Computed values

compound	symmetry	system	lab value	method	remark	result
K$_2$LiScP$_2$	#72	-	-	r2SCAN+rVV10	-	mean Bader basin volume (K) 23.1 Å³; mean Bader basin volume (Li) 4.0 Å³; mean Bader basin volume (Sc) 12.0 Å³; mean Bader basin volume (P) 44.2 Å³
KSnF$_3$ (potassium trifluorostannate(II))	#62	-	-	HSE06 hybrid DFT	-	calculated least direct gap 5.19 eV
ordered Ga$_{0.75}$Al$_{0.25}$P	#121	Cr replacing Ga, site 2a at 0 0 0	-	HSE06 hybrid DFT	-	transition level above valence band (+1/0) 0.38 eV; transition level below conduction band (+1/0) 1.91 eV; transition level above valence band (0/-1) 1.14 eV; transition level below conduction band (0/-1) 1.15 eV; transition level above valence band (-1/-2) 2.15 eV; transition level below conduction band (-1/-2) 0.14 eV
Sr$_2$AgAu$_3$Ge$_4$	#115	-	-	r2SCAN meta-GGA	-	electrons per atom (filled shells, Ge 4p) 3.2; band centre from the Fermi level (filled shells, Ge 4p) -3.01 eV
Sr$_4$Ta$_3$O$_{10}$	#139	-	-	r2SCAN meta-GGA	-	plasma frequency 3.73 eV; rms Fermi velocity 5.72 ×10⁵ m/s; resistivity times mean free path 21.1 ×10⁻¹⁶ Ω m²; lowest plasma frequency 1.75 eV; highest plasma frequency 4.40 eV; resistivity times mean free path along best axis 16.1 ×10⁻¹⁶ Ω m²
Sc$_4$RhPd$_2$Au	#166	-	-	r2SCAN meta-GGA	-	electrons per atom (filled shells, Sc 3d) 1.8; band centre from the Fermi level (filled shells, Sc 3d) -2.44 eV; electrons per atom (filled shells, Rh 4d) 8.4; band centre from the Fermi level (filled shells, Rh 4d) -2.74 eV; electrons per atom (filled shells, Pd 4d) 9.3; band centre from the Fermi level (filled shells, Pd 4d) -3.63 eV
CV$_2$	#164	F replacing C, 1 in 9	-	SCAN+rVV10	doubtful: it includes the strain energy of another functional's geometry	substitution energy -0.22 eV
LiTlSeO$_4$	#173	-	-	r2SCAN meta-GGA	-	electrons per atom (filled shells, O 2p) 4.9; band centre from the valence band top (filled shells, O 2p) -2.29 eV
NdRhGe	#62	-	-	r2SCAN meta-GGA	-	field gradient Vzz (Rh) 4.18 ×10²¹ V/m²; field gradient's asymmetry (Rh) 0.62; field gradient Vzz (Ge) 4.24 ×10²¹ V/m²; field gradient's asymmetry (Ge) 0.61; quadrupole coupling size (Ge) 20.1 MHz; highest NQR line (Ge) 3.24 MHz
ordered Mg$_{0.5}$Zn$_{0.5}$Se	#26	Li replacing Mg	-	r2SCAN+rVV10 with HSE06 band edges	further charges may be stable	transition level above valence band (0/-1) 0.59 eV; transition level below conduction band (0/-1) 2.41 eV
TiSiGe	Amm2	-0.75% biaxial strain in the (010) plane	-	HISS	-	volume 14.5 Å³ per atom
Ag4CdSi2S7	Cc	Cd vacancy, in the growth that favours it most	-	r2SCAN with HSE06 band edges	further charges may be stable	formation energy with Fermi level in mid gap 0.11 eV
SO$_2$ (sulfur dioxide)	#41	-	SO2 (phase not stated): density 1.9 g/cm³	HSE06+D3	-	calculated least direct gap 5.04 eV; density 1.96 g/cm³
Sc(ClO4)2(OH)·H2O	P21/c	-	-	r2SCAN+rVV10	-	formation energy -0.91 eV per atom
diamond(110)/ScB$_2$ interface	-	-	-	r2SCAN with HSE06 band edges	this method failed its lab check	electron barrier 4.06 eV; hole barrier 1.24 eV
CoCuPtAl$_2$	#31	2 + 2 superlattice	-	EAM (force field)	doubtful: it relaxed to a cell whose proportions differ from the given one's by over 8%	volume 13.8 Å³ per atom